ScZrCo (Cm, monoclinic) by DFT-r2SCAN -> magnetisation 0.001 T, spin polarisation at Fermi level -5 %
MnPaTiO₆ (C2/c, monoclinic) by r2SCAN+U -> magnetisation 0.43 T
Pd₁₄AuSn (Amm2, orthorhombic) by DFT-r2SCAN -> magnetisation 0.14 T, spin polarisation at Fermi level -56 %
Hf2CuZn (Fm-3m) by DFT-r2SCAN -> magnetisation 0.16 T, spin polarisation at Fermi level -73 %